Computed values

CrGaCu₂O₄ (No. 164)
functional: r2SCAN+U
E_hull: 0.0 meV per atom
calculated density: 5.96 g/cm3

L1₁-ordered CuPt, +0.8% biaxial strain in the (10-10) plane
functional: PBEsol
V/N: 14 Å3/atom

SrMg3SiN4 (I41/a)
functional: an estimate of Ce³⁺'s light (r2SCAN+U ΔSCF and a learned potential's force constants)
estimated Stokes shift for trivalent cerium: 0.23 eV
estimated bandwidth of each component of the Ce³⁺ emission doublet at 300 K: 188 meV

RaH₄S₃ (No. 26)
functional: r2SCAN+rVV10 shifted to the HSE06 gap
refractive index along the a axis at 589 nm: 1.95
RI at 589 nm (along b): 1.95
n (E ∥ c, λ = 589 nm): 1.85

Al₂GaN₃ (No. 139), -0.8% biaxial strain in the (001) plane
functional: r²SCAN
cell parameter a: 2.877 angstrom
cell length c: 12.41 angstrom
calculated density: 5.357 g/cm3
⟨dNN⟩: 2.023 angstrom
d_min(Al–first shell): 2.017 angstrom
maximum distance from Al to its first-shell neighbors: 2.083 angstrom

Na-ordered P2-NaCo2O4 (Pmmn)
functional: r2SCAN+U
compression modulus: 100 GPa

AlMoO4 (Cmmm), at 300 K
functional: r2SCAN+U
κL,a: 23 W m⁻¹ K⁻¹
LTC along the b-axis: 18 W m⁻¹ K⁻¹
c-axis lattice thermal conductivity: 24 W m⁻¹ K⁻¹

sinoite (Si₂N₂O), carbon–vacancy defect pair (C_{N}–V_{N})
functional: HSE06
remark: C_N–v_N can rearrange into a lower defect; v_N(0) can rearrange into a lower defect; v_N can rearrange into a lower defect
binding energy Eb (positive means attraction) for (C_{N}–V_{N})′ from C_{N}′ + V_{N}×: 0.45 eV